[PET-OMat-S (machine-learned potential)] TiPtIn [P63/mmc]: lowest optical phonon frequency at Γ (imaginary shown as negative) = 62.44 1/cm
[DFT (r2SCAN)] Nb3AlC2 [P63/mmc]: mean Nb Bader volume = 13.5 Å3, mean Al Bader volume = 17.9 Å3, mean C Bader volume = 11.2 Å3
[r2SCAN with spin–orbit coupling] C3H4BrCdN3S [P21/c]: SOC-induced valence-band spin splitting = 0.00 meV, coefficient α of the SOC-induced valence-band spin splitting = 0.00 eV Å, spin splitting of the conduction band = 0.00 meV, spin-splitting coefficient α_CB = 0.00 eV Å
[DFT (r2SCAN)] Mg2Co6C [Fm-3m]: μ_0M_s = 0.82 T, spin polarization at the Fermi level = 7 %
[r2SCAN+rVV10] C12H14N4O4Zn [C2/c]: main component V_zz of the EFG tensor at Zn = 2.18 ×10²¹ V/m², η_Q(Zn) = 0.19, Zn NQCC (absolute value) = 6.43 MHz, highest zero-field quadrupole resonance frequency of the Zn nuclei = 1.92 MHz
[HSEsol] Rb24SrCd7I40 [I-4m2]: magnetic moment = 0.0 μ_B/atom
[DFT (r2SCAN)] La6Ir2Pt [P-31m]: minimum lanthanum–iridium bond distance d_min = 2.88 Å, minimum lanthanum–platinum bond distance d_min = 3.00 Å
[r2SCAN+rVV10] SrPd2Bi [Pmmn]: density = 8.83 g/cc, energy above the convex hull of competing phases = 41 meV atom⁻¹, cohesive energy = 3.98 eV atom⁻¹, density of states at the Fermi level = 0.52 per eV per atom